Q: What does r2SCAN+U give for MnO₆TeZn in P-31c, no. 163 (T = 600 K)?
A: The median heat-carrier MFP is 14 nm, the median group velocity of heat-carrying phonons is 3.4 km/s and the median relaxation time τ of the heat carriers is 3.9 ps.

Task: estimate the r2SCAN+U result for GaMgMn₂O₆ in P1, no. 1 (T = 300 K).
Answer: median heat-carrier MFP 51 nm, median group velocity of heat-carrying phonons 4.2 km/s and median relaxation time τ of the heat carriers 9.8 ps

Q: What does DFT (r2SCAN) give for Y2CuInS4 in Cmcm (at 300 K)?
A: The median heat-carrier MFP is 3.8 nm, the median group velocity of heat-carrying phonons is 1.6 km/s and the median relaxation time τ of the heat carriers is 2.5 ps.

Q: What does DFT (r2SCAN) give for Ga₄O₈Ti in C2/m, no. 12 (T = 300 K)?
A: The median heat-carrier MFP is 29 nm, the median group velocity of heat-carrying phonons is 3.5 km/s and the median relaxation time τ of the heat carriers is 7.1 ps.

Q: What does DFT (r2SCAN) give for Pt2SeS in P-4m2 (at 600 K)?
A: The median heat-carrier MFP is 100 nm, the median group velocity of heat-carrying phonons is 2.4 km/s and the median relaxation time τ of the heat carriers is 37 ps.

Q: What does DFT (r2SCAN) give for LaAlO₃ (lanthanum aluminium oxide) in Imma, no. 74 (T = 600 K)?
A: The median heat-carrier MFP is 1.8 nm, the median group velocity of heat-carrying phonons is 3.7 km/s and the median relaxation time τ of the heat carriers is 0.46 ps.

Task: estimate the r2SCAN+U result for BiNiO₆Sb in P4₂nm, no. 102 (T = 300 K).
Answer: median heat-carrier MFP 75 nm, median group velocity of heat-carrying phonons 3.1 km/s and median relaxation time τ of the heat carriers 21 ps

Task: estimate the DFT (r2SCAN) result for Ba2GeSi3O10 in P21 (at 300 K).
Answer: median heat-carrier MFP 10 nm, median group velocity of heat-carrying phonons 2.3 km/s and median relaxation time τ of the heat carriers 4.4 ps

Task: estimate the DFT (r2SCAN) result for C₂La₂N₄O in C2/c, no. 15 (T = 300 K).
Answer: median heat-carrier MFP 31 nm, median group velocity of heat-carrying phonons 2.6 km/s and median relaxation time τ of the heat carriers 11 ps

Q: What does DFT (r2SCAN) give for Ti5Sn3 in P63/mcm (at 300 K)?
A: The median heat-carrier MFP is 24 nm, the median group velocity of heat-carrying phonons is 2.2 km/s and the median relaxation time τ of the heat carriers is 10 ps.

Q: What does r2SCAN+rVV10 give for AlIn₂S₆Y in C2/c, no. 15 (T = 300 K)?
A: The median heat-carrier MFP is 33 nm, the median group velocity of heat-carrying phonons is 2.0 km/s and the median relaxation time τ of the heat carriers is 15 ps.

Task: estimate the r2SCAN+rVV10 result for MgCd3Se4 in P-43m (at 300 K).
Answer: median heat-carrier MFP 100 nm, median group velocity of heat-carrying phonons 1.8 km/s and median relaxation time τ of the heat carriers 62 ps

Task: estimate the DFT (r2SCAN) result for boron carbide (B₁₃C₂) (T = 600 K).
Answer: median heat-carrier MFP 61 nm, median group velocity of heat-carrying phonons 7.8 km/s and median relaxation time τ of the heat carriers 7.0 ps

Q: What does DFT (r2SCAN) give for Sc2SeO6 in P321 (at 600 K)?
A: The median heat-carrier MFP is 19 nm, the median group velocity of heat-carrying phonons is 3.7 km/s and the median relaxation time τ of the heat carriers is 4.6 ps.

Q: What does r2SCAN+U give for Fe₃O₈Te in P2, no. 3 (T = 300 K)?
A: The median heat-carrier MFP is 51 nm, the median group velocity of heat-carrying phonons is 3.7 km/s and the median relaxation time τ of the heat carriers is 11 ps.

Task: estimate the DFT (r2SCAN) result for lacroixite (AlFNaO₄P) (T = 600 K).
Answer: median heat-carrier MFP 2.7 nm, median group velocity of heat-carrying phonons 3.5 km/s and median relaxation time τ of the heat carriers 0.89 ps

Task: estimate the DFT (r2SCAN) result for LiNb3O8 in C2/c (at 300 K).
Answer: median heat-carrier MFP 17 nm, median group velocity of heat-carrying phonons 3.0 km/s and median relaxation time τ of the heat carriers 4.7 ps

Q: What does r2SCAN+U give for O₆TaVZr in P4₂nm, no. 102 (T = 300 K)?
A: The median heat-carrier MFP is 35 nm, the median group velocity of heat-carrying phonons is 3.3 km/s and the median relaxation time τ of the heat carriers is 9.1 ps.

Q: What does DFT (r2SCAN) give for Hf₂NiS₄ in Cm, no. 8 (T = 600 K)?
A: The median heat-carrier MFP is 50 nm, the median group velocity of heat-carrying phonons is 2.5 km/s and the median relaxation time τ of the heat carriers is 17 ps.

Task: estimate the DFT (r2SCAN) result for rhabdophane-type samarium(III) phosphate in P6₄22, no. 181 (T = 600 K).
Answer: median heat-carrier MFP 12 nm, median group velocity of heat-carrying phonons 3.0 km/s and median relaxation time τ of the heat carriers 3.5 ps

Q: What does DFT (r2SCAN) give for Ba3Ho2Cu2PtO10 in C2/m (at 600 K)?
A: The median heat-carrier MFP is 14 nm, the median group velocity of heat-carrying phonons is 2.3 km/s and the median relaxation time τ of the heat carriers is 5.3 ps.